Computed values

Within GFN1-xTB (tight binding), h-boron nitride (+1% [11-20] uniaxial strain) is found to have an energy relative to the unstrained cell of 2.186 meV/atom and a uniaxial stress, positive in tension of 7.476 GPa. silica [Ibam] (-1.2% (010) biaxial strain) was studied in GGA-PBEsol, where its energy relative to the unstrained cell equals 0.959 meV/atom and its mean in-plane stress, positive in tension equals -0.972 GPa. Within r2SCAN meta-GGA, Sr2AlO3H [I4mm] (+1.5% biaxial strain in the (110) plane) is found to have an energy relative to the unstrained cell of 4.249 meV/atom and a mean in-plane stress, positive in tension of 3.388 GPa. face-centered cubic gold (+2% [110] uniaxial strain) was studied in r2SCAN meta-GGA (remark: doubtful), where its energy relative to the unstrained cell equals 1.432 meV/atom. Within r2SCAN meta-GGA, MgCdSe2 [P-4m2] (+1.5% biaxial strain in the (100) plane, other dimensions held) is found to have an energy relative to the unstrained cell of 4.302 meV/atom and a mean in-plane stress, positive in tension of 1.617 GPa. Within r2SCAN meta-GGA, Sn2Si3Ge5 [R3m] (+2.25% shear strain between [0001] and [1-100]) is found to have an energy relative to the unstrained cell of 1.624 meV/atom and a shear stress of 0.957 GPa. Within HSE06+D3(BJ), Mo3S4Te2 [P3m1] (-1% (0001) biaxial strain) is found to have an energy relative to the unstrained cell of 3.524 meV/atom and a mean in-plane stress, positive in tension of -2.828 GPa. Within PET-MAD-S 1.6 (machine-learned potential), Ba3Y4O9 [R3] (+1.2% biaxial strain in the (0001) plane) (remark: doubtful) is found to have an energy relative to the unstrained cell of 3.572 meV/atom and a mean in-plane stress, positive in tension of 2.721 GPa. Within r2SCAN meta-GGA, BeGeN2 [I-42d] (-0.8% biaxial strain in the (100) plane) is found to have an energy relative to the unstrained cell of 1.505 meV/atom and a mean in-plane stress, positive in tension of -3.038 GPa. the Sc-Fe compound Sc4Fe [I4/m] (+1.5% [001] uniaxial strain) was studied in PET-OMat-S (machine-learned potential), where its energy relative to the unstrained cell equals 1.312 meV/atom and its uniaxial stress, positive in tension equals 1.375 GPa. Within GGA-PBEsol, stannite copper cadmium tin selenide [I-42m] (+1.5% [001] uniaxial strain) is found to have an energy relative to the unstrained cell of 0.613 meV/atom and a uniaxial stress, positive in tension of 0.562 GPa. Within r2SCAN meta-GGA, CsRbTeF6 [P3] (+1% biaxial strain in (0001), no Poisson relaxation) is found to have an energy relative to the unstrained cell of 0.698 meV/atom and a mean in-plane stress, positive in tension of 0.583 GPa. Pb4CdSTe4 [R3m] (+3.6% [11-20]/[1-100] shear strain) was studied in PET-OMat-S (machine-learned potential), where its energy relative to the unstrained cell equals 0.878 meV/atom and its shear stress equals 0.219 GPa. Within GGA-PBEsol, hcp Al [P63/mmc] (+1.8% shear strain between [0001] and [11-20]) (remark: doubtful: the k-mesh, or the interpolation on it, may be too coarse) is found to have an energy relative to the unstrained cell of 0.260 meV/atom and a shear stress of 0.262 GPa. Within r2SCAN+D3(BJ), hafnium triselenide [P21/m] (+1.5% [100]/[010] shear strain) is found to have an energy relative to the unstrained cell of 0.510 meV/atom and a shear stress of 0.464 GPa. Within rev-vdW-DF2, Mo3PtS7Te [Pm] (-2.4% uniaxial strain along [100]) is found to have an energy relative to the unstrained cell of 5.316 meV/atom and a uniaxial stress, positive in tension of -3.549 GPa. Within GGA-PBEsol, calcium nickel tin carbide (Ca2Ni6SnC) [R-3m] (-1.2% (0001) biaxial strain) is found to have an energy relative to the unstrained cell of 2.352 meV/atom and a mean in-plane stress, positive in tension of -2.216 GPa. WTeO6 [Cmmm] (+0.8% (100) biaxial strain) was studied in PET-MAD-S 1.6 (machine-learned potential), where its energy relative to the unstrained cell equals 2.607 meV/atom and its mean in-plane stress, positive in tension equals 3.591 GPa. Within rSCAN, Al2SiTe [I-42d] (+0.75% shear strain between [001] and [100]) is found to have an energy relative to the unstrained cell of 0.195 meV/atom and a shear stress of 0.314 GPa. Within PET-OMAD-S (machine-learned potential), titanium niobium cobalt germanide (Ti2NbCo4Ge4) [Immm] (+0.75% (010) biaxial strain) is found to have an energy relative to the unstrained cell of 1.558 meV/atom and a mean in-plane stress, positive in tension of 2.414 GPa. zirconium titanium platinum silicide (ZrTi2Pt3Si3) [P3m1] (+2% (0001) biaxial strain) was studied in PET-OMat-S+D3(BJ) (machine-learned potential), where its energy relative to the unstrained cell equals 12.86 meV/atom and its mean in-plane stress, positive in tension equals 5.811 GPa. WN2 [P-6m2] (-2.4% biaxial strain in the (10-10) plane) was studied in PET-OMAD-S (machine-learned potential), where its energy relative to the unstrained cell equals 28.81 meV/atom and its mean in-plane stress, positive in tension equals -20.97 GPa. Hg4ZnSe2Te3 [Imm2] (+3% [001]/[010] shear strain) was studied in Stillinger-Weber (force field), where its energy relative to the unstrained cell equals 1.826 meV/atom and its shear stress equals 0.646 GPa. magnesium cadmium mercury sulfide (MgCd2HgS4) [Pm] (-2.4% [001] uniaxial strain) was studied in GGA-PBEsol, where its energy relative to the unstrained cell equals 2.019 meV/atom and its uniaxial stress, positive in tension equals -1.082 GPa. perovskite bismuth indate [Pna21] (+1.6% uniaxial deformation along [010], cell otherwise fixed) was studied in r2SCAN meta-GGA, where its energy relative to the unstrained cell equals 1.718 meV/atom and its uniaxial stress, positive in tension equals 2.897 GPa. Within r2SCAN meta-GGA, In3Al4AsBi6 [R3m] (+1.6% uniaxial deformation along [0001], cell otherwise fixed) is found to have an energy relative to the unstrained cell of 2.193 meV/atom and a uniaxial stress, positive in tension of 1.316 GPa. Ca6SnSiO2 [P4/mmm] (-1.2% (110) biaxial strain) was studied in GGA-PBEsol, where its energy relative to the unstrained cell equals 2.938 meV/atom and its mean in-plane stress, positive in tension equals -1.810 GPa. magnesium molybdenum nitride (Mg3MoN4) [Pmn21] (+1.5% biaxial strain in (010), no Poisson relaxation) was studied in SevenNet-0 (machine-learned potential), where its energy relative to the unstrained cell equals 3.992 meV/atom and its mean in-plane stress, positive in tension equals 3.145 GPa. Cr6IrRh [Pm-3] (+2% biaxial strain in the (001) plane) was studied in r2SCAN meta-GGA (remark: doubtful), where its energy relative to the unstrained cell equals 14.81 meV/atom. Within rigid-ion Morse (force field), Al4GeO8 [C2/m] (+2% uniaxial deformation along [100], cell otherwise fixed) is found to have an energy relative to the unstrained cell of 2.706 meV/atom and a uniaxial stress, positive in tension of 4.432 GPa. Within rVV10, Hf4TiS6Se4 [P3m1] (+0.5% uniaxial strain along [1-100]) is found to have an energy relative to the unstrained cell of 0.126 meV/atom and a uniaxial stress, positive in tension of 0.547 GPa. Within rev-vdW-DF2, TiSn2S3Se3 [R3] (+2% [11-20] uniaxial strain) is found to have an energy relative to the unstrained cell of 2.348 meV/atom and a uniaxial stress, positive in tension of 1.617 GPa.